Simulation summary

SrCaFe2O5 in P212121, face: (0 0 1) by r2SCAN meta-GGA -> overpotential of oxygen evolution 0.57 V, free energy of the step from OH to O 1.62 eV, free energy of adsorbed OH -0.24 eV